## LaTiNbO6 in C2, Nb 3d5/2 core level
HSE06 results
binding energy from the valence band top: 202.75 eV